Calculated properties

[PBEsol] Ga3In2N4Sb (Imm2): unit-cell volume = 328.8 Å³, number of atoms in the cell = 20